DFT results

r2SCAN meta-GGA predicts that Sr3Pt8Ag [R3m] has an average interband contribution to Im(ε) in the 800–2500 nm range of 34. r2SCAN meta-GGA predicts that Y2Ru3RhSi4 [P-4m2] has an average interband contribution to Im(ε) in the 800–2500 nm range of 21.